formula, symmetry, method, remark, result
orthorhombic Cs₂K₂HfS₄, "C222, #21", PBEsol, -, unit-cell volume (18 atoms) 788.9 Å³; volume per atom 43.83 Å³
CrNbHfN3, Imm2, HSE06, -, unit-cell volume 126.2 Å³; number of formula units Z 2
tetragonal BaTa₄C₆, "P4/mmm, #123", SG4, -, unit-cell volume (11 atoms) 162.3 Å³
Ba3O, Cmme, r²SCAN+rVV10, -, unit-cell volume 866.2 Å³; number of formula units Z 4; volume per atom 54.14 Å³
orthorhombic SrAg₂GeS₄, "I222, #23", HSE06, -, unit-cell volume 365.9 Å³; number of atoms in the cell 16
orthorhombic YCrO₃ (yttrium chromite), "Pnma, #62", r²SCAN+U, -, unit-cell volume 219.0 Å³; number of formula units Z 4
tetragonal BeOsSi, "I4mm, #107", TM, -, unit-cell volume (6 atoms) 67.07 Å³
hexagonal ZnWN₂, "P6₃/mmc, #194", r²SCAN+SOC, -, unit-cell volume (8 atoms) 78.58 Å³; volume per atom 9.823 Å³
orthorhombic Cd₂GePbAs₄, "Fmm2, #42", PET-MAD-S 1.6 (machine-learned potential), -, unit-cell volume (Z = 4) 880.5 Å³
Nb3CON, Imm2, PBEsol, -, unit-cell volume 275.7 Å³; number of formula units Z 4
monoclinic Zn₁₁InGa, "C2/m, #12", r2SCAN, -, unit-cell volume 422.2 Å³; number of atoms in the cell 26
hexagonal Zr₂N₂Te, "P6₃/mmc, #194", r²SCAN+rVV10, -, unit-cell volume 166.0 Å³; number of atoms in the cell 10
NaAlSi2C3, P42/mmc, r2SCAN, -, unit-cell volume 164.9 Å³; number of formula units Z 2
trigonal Cd₃HgSTe₃, "P3m1, #156", r2SCAN, -, unit-cell volume 261.8 Å³; number of formula units Z 1
rhombohedral CdAl₂Se₄ (cadmium aluminum selenide), "R3̄m, #166", HSEsol, -, "unit-cell volume (hexagonal axes, Z = 3) 520.4 Å³; volume per atom 24.78 Å³"
tetragonal MgNi₆Ga, "P4/mmm, #123", MACE-MPA-0 (machine-learned potential), -, unit-cell volume 94.81 Å³; number of atoms in the cell 8
tetragonal HfAu₂Zn, "P4/mmm, #123", r2SCAN, -, unit-cell volume 69.36 Å³; number of formula units Z 1; volume per atom 17.34 Å³
trigonal Nb₁₀Pb₇, "P3̄1m, #162", TM, -, unit-cell volume (17 atoms) 351.9 Å³
rhombohedral Mg₃Cd₂S₅, "R3m, #160", r²SCAN+rVV10, -, "unit-cell volume (hexagonal axes, 30 atoms) 613.6 Å³"
triclinic As₅P₃, "P1, #1", rVV10, -, unit-cell volume (Z = 1) 184.9 Å³
orthorhombic C₄H₁₂Pb, "Pnma, #62", rVV10, -, unit-cell volume 672.8 Å³; number of atoms in the cell 68
RbLiTa2O6, P4/mmm, r2SCAN, -, unit-cell volume 126.8 Å³; number of formula units Z 1
rhombohedral In₅PAs₄, "R3m, #160", PBE, -, unit-cell volume (hexagonal axes) 869.4 Å³; number of atoms in the cell 30
C10H7Sb3, P-1, PET-OMat-S+D3(BJ) (machine-learned potential), doubtful: it relaxed to a cell whose proportions differ from the given one's by over 8%, unit-cell volume 572.8 Å³; number of formula units Z 2
Zr2NBr2, P-3m1, rev-vdW-DF2, -, unit-cell volume (5 atoms) 97.80 Å³
Ag2CdPb, Pmm2, SevenNet-l3i5 (machine-learned potential), -, unit-cell volume (Z = 1) 90.12 Å³; volume per atom 22.53 Å³
triclinic Bi(IO₃)₂Cl, "P1̄, #2", vdW-DF3-opt2, -, unit-cell volume 205.6 Å³; number of formula units Z 1; volume per atom 20.56 Å³
monoclinic Tl₅Br₄I, "C2/m, #12", HSE06, -, unit-cell volume 795.0 Å³; number of formula units Z 2; volume per atom 39.75 Å³
tetragonal TiNbZn₂, "P4/mmm, #123", r2SCAN, -, unit-cell volume 61.87 Å³; number of formula units Z 1
ZrCr6P4, P-6m2, r2SCAN, -, unit-cell volume (11 atoms) 147.1 Å³; volume per atom 13.37 Å³
rhombohedral SiO₂ (silicon dioxide), "R3̄, #148", r²SCAN+rVV10, -, "unit-cell volume (hexagonal axes, Z = 18) 893.2 Å³"
monoclinic Nb₃SnS₆Se₂, "Pm, #6", PBE+D3(BJ), -, unit-cell volume 245.4 Å³; number of formula units Z 1